Computed values

DFT (r2SCAN) gives YPdGe2 in Cmcm a reflectance (450 nm) of 48 %, a reflectance (550 nm) of 55 %, a reflectance (633 nm) of 51 % and a reflectance (650 nm) of 52 %.
PET-OMat-S (machine-learned potential) predicts that LaScCS in R3m has an energy of formation of -1.14 eV/atom.
HSE06+SOC gives mobile electrons in La2ScInO6 in P21/c a Seebeck coefficient at 900 K (doping 1e+18 per cm³) of -665 μV/K, a Seebeck coefficient at 900 K (doping 1e+19 per cm³) of -468 μV/K, a Seebeck coefficient at 900 K (doping 1e+20 per cm³) of -279 μV/K and a Seebeck coefficient at 900 K (doping 1e+21 per cm³) of -123 μV/K.
hybrid DFT (HSE06) gives BiSc2NpO8 in Cmmm a computed least direct gap of 1.12 eV.
DFT (r2SCAN) predicts that Na4GeO4 in P-1 has a field gradient Vzz (Ge) of -2.90 ×10²¹ V/m², a field gradient's asymmetry (Ge) of 0.27, a quadrupole coupling size (Ge) of 13.7 MHz and a highest NQR line (Ge) of 2.27 MHz.
r²SCAN shifted to the HSE06 gap predicts that Na2UW2O10 in P-1 has a refractive index at long wavelengths of 1.98, an electronic permittivity of 3.93, a refractive index at 589 nm of 2.03, a birefringence at long wavelengths of 0.094, a birefringence at 589 nm of 0.102 and a Abbe number of 29.
DFT (LDA) predicts that Na2HgBr3Cl in Cm (remark: doubtful: it includes the strain energy of another functional's geometry) has an energy of formation of -1.29 eV/atom.
r²SCAN+rVV10 shifted to the HSE06 gap predicts that C10H23NO4 in P-1 has a refractive index at long wavelengths of 1.63, an electronic permittivity of 2.67, a refractive index at 589 nm of 1.66, a birefringence at long wavelengths of 0.154, a birefringence at 589 nm of 0.171 and a Abbe number of 41.